Computed values

Q: What does PET-OMAD-S (machine-learned potential) give for Zr2Ta3Cr in R-3m (+2.4% uniaxial strain along [1-100])?
A: The volume is 18.5 A^3/atom.

Q: What does r2SCAN give for Y2CoVN4 in P-1?
A: The volume is 12.3 A^3/atom.